First-principles data

CoNiMg$_{14}$O$_{16}$ (P4/mmm)
functional: r²SCAN+U
largest sphere-integrated spin magnetic moment: 2.59 μ_B